Boltzmann equation in r2SCAN gives ZnRuO4 (P2/c) an off-diagonal fraction κ_OD/κ_L at 300 K (BTE, r2SCAN) of 7.03 % and a mean phonon Γ/ω at 300 K (r2SCAN BTE) of 2.53 %.
HSE06@PBE gives PbGeSi4N8 (Pm) a calculated E_g of 2.96 eV.
HSE06 + SOC gives Te3Se4 (C2/m) an intrinsic S at T = 300 K (DOS scattering model) of -7 μV/K, an intrinsic S at T = 600 K (DOS scattering model) of -7 μV/K and an intrinsic S at T = 900 K (DOS scattering model) of -8 μV/K.
HSE06 + SOC gives p-type transport in Sr2Ti3O8 (C2/m) a Seebeck coefficient (1e+18 cm⁻³ doping, 600 K) of 782 μV/K, a Seebeck coefficient (1e+19 cm⁻³ doping, 600 K) of 584 μV/K, a Seebeck coefficient (1e+20 cm⁻³ doping, 600 K) of 386 μV/K and a Seebeck coefficient (1e+21 cm⁻³ doping, 600 K) of 198 μV/K.
r2SCAN gives CaZn2As2 (P-3m1) (at 300 K) a median mean free path Λ of thermal energy carriers of 40 nm, a median group velocity of heat-carrying phonons of 2.4 km/s and a κ-weighted median phonon relaxation time of 13 ps.
HSE06 gives Ga4SnO8 (C2/m) a calculated E_g of 4.04 eV.
r2SCAN predicts that ZrSnSe3Te (P3m1) has an average DOS within approximately ±0.2 eV of the Fermi level of 0.171 states/eV per atom.
r2SCAN predicts that LaSnOS2 (P4/nmm) has a bulk elastic modulus of 61 GPa.
r2SCAN+rVV10 gives Be5Te4S (C2) a bulk elastic modulus of 67 GPa.
r2SCAN+rVV10 shifted to the HSE06 gap gives Li3Mg5PbSb3 (R3m) a calculated onset–gap separation (E_onset − E_gap) of 0.70 eV, a lowest photon energy with direct absorption coefficient α_dir ≥ 10 μm⁻¹ of 2.09 eV, a direct absorption coefficient at 589 nm of 11 per μm and an ideal PCE at 0.5 μm absorber thickness (direct transitions only) of 11.6 %.
r2SCAN predicts that Y10Ga3Sb3 (P-62m) has a μ_0M_s of 0.027 T and a spin polarization at the Fermi level of -16 %.
PBEsol predicts that HfZrSnS6 (P3m1) has a ΔE_f of -0.94 eV/atom.